r²SCAN predicts that L10 CuNi (P4/mmm) (temperature: 600 K) has a wavenumber below which vibrational modes carry 50% of the heat current of 151 cm^-1 and a wavenumber below which vibrational modes carry 90% of the heat current of 216 cm^-1.

r²SCAN+U gives Cr(BF4)2 (C2/c) (at 300 K) a wavenumber below which vibrational modes carry 50% of the heat current of 43 cm^-1.

r²SCAN+U predicts that FeMn$_{2}$O$_{12}$P$_{3}$ (C2/c) (temperature: 300 K) has a wavenumber below which vibrational modes carry 90% of the heat current of 351 cm^-1.

r²SCAN predicts that YAG (Al$_{5}$O$_{12}$Y$_{3}$) (Ia$\bar{3}$d) (temperature: 600 K) has a wavenumber below which vibrational modes carry 50% of the heat current of 66 cm^-1 and a wavenumber below which vibrational modes carry 90% of the heat current of 195 cm^-1.

r²SCAN+rVV10 predicts that Se$_{3}$Ti (P2$_{1}$/m) (temperature: 600 K) has a wavenumber below which vibrational modes carry 50% of the heat current of 51 cm^-1 and a wavenumber below which vibrational modes carry 90% of the heat current of 112 cm^-1.

r²SCAN predicts that D-type Er$_{2}$O$_{7}$Si$_{2}$ (temperature: 300 K) has a wavenumber below which vibrational modes carry 50% of the heat current of 53 cm^-1 and a wavenumber below which vibrational modes carry 90% of the heat current of 161 cm^-1.

r²SCAN predicts that beta-F$_{4}$Hf (temperature: 300 K) has a wavenumber below which vibrational modes carry 50% of the heat current of 49 cm^-1 and a wavenumber below which vibrational modes carry 90% of the heat current of 156 cm^-1.

r²SCAN+U gives CoAl4B2O10 (P21/c) (at 300 K) a wavenumber below which vibrational modes carry 50% of the heat current of 113 cm^-1 and a wavenumber below which vibrational modes carry 90% of the heat current of 281 cm^-1.

r²SCAN+rVV10 predicts that La$_{4}$N$_{2}$S$_{3}$ (C2/m) (temperature: 600 K) has a wavenumber below which vibrational modes carry 50% of the heat current of 54 cm^-1 and a wavenumber below which vibrational modes carry 90% of the heat current of 120 cm^-1.

r²SCAN gives B-type O$_{3}$Sc$_{2}$ (C2/m) (temperature: 300 K) a wavenumber below which vibrational modes carry 50% of the heat current of 98 cm^-1 and a wavenumber below which vibrational modes carry 90% of the heat current of 292 cm^-1.

r²SCAN+U gives MnO$_{6}$SnTe (P321) (temperature: 600 K) a wavenumber below which vibrational modes carry 50% of the heat current of 57 cm^-1 and a wavenumber below which vibrational modes carry 90% of the heat current of 120 cm^-1.

r²SCAN gives Cs$_{2}$Ni$_{3}$S$_{4}$ (Fmmm) (temperature: 300 K) a wavenumber below which vibrational modes carry 50% of the heat current of 70 cm^-1 and a wavenumber below which vibrational modes carry 90% of the heat current of 175 cm^-1.

r²SCAN predicts that Cu2Ga2SeS3 (C2) (at 600 K) has a wavenumber below which vibrational modes carry 50% of the heat current of 36 cm^-1 and a wavenumber below which vibrational modes carry 90% of the heat current of 65 cm^-1.

r²SCAN+rVV10 predicts that AgTe$_{2}$Y (P3m1) (temperature: 300 K) has a wavenumber below which vibrational modes carry 50% of the heat current of 20 cm^-1 and a wavenumber below which vibrational modes carry 90% of the heat current of 79 cm^-1.

r²SCAN predicts that AsAuCa$_{2}$ (Fm$\bar{3}$m) (temperature: 300 K) has a wavenumber below which vibrational modes carry 50% of the heat current of 92 cm^-1 and a wavenumber below which vibrational modes carry 90% of the heat current of 183 cm^-1.

r²SCAN gives KNaTeO3·3H2O (P31c, #159) (at a temperature of 300 K) a wavenumber below which vibrational modes carry 50% of the heat current of 39 cm^-1.

r²SCAN predicts that AgF$_{5}$Ir (C2/c) (temperature: 300 K) has a wavenumber below which vibrational modes carry 50% of the heat current of 42 cm^-1 and a wavenumber below which vibrational modes carry 90% of the heat current of 393 cm^-1.

r²SCAN gives MoN (P63/mmc) (at 300 K) a wavenumber below which vibrational modes carry 50% of the heat current of 148 cm^-1 and a wavenumber below which vibrational modes carry 90% of the heat current of 241 cm^-1.

r²SCAN+rVV10 gives Ba$_{3}$SSe$_{2}$ (Immm) (temperature: 300 K) a wavenumber below which vibrational modes carry 50% of the heat current of 45 cm^-1 and a wavenumber below which vibrational modes carry 90% of the heat current of 90 cm^-1.

r²SCAN gives AgAuAl2O4 (P-6m2) (at 300 K) a wavenumber below which vibrational modes carry 50% of the heat current of 117 cm^-1 and a wavenumber below which vibrational modes carry 90% of the heat current of 370 cm^-1.

r²SCAN+rVV10 gives orthorhombic PSi (Cmc2$_{1}$) (temperature: 300 K) a wavenumber below which vibrational modes carry 50% of the heat current of 71 cm^-1 and a wavenumber below which vibrational modes carry 90% of the heat current of 184 cm^-1.

r²SCAN predicts that Al$_{2}$Ga$_{2}$GeO$_{8}$ (C2/m) (temperature: 300 K) has a wavenumber below which vibrational modes carry 50% of the heat current of 92 cm^-1 and a wavenumber below which vibrational modes carry 90% of the heat current of 238 cm^-1.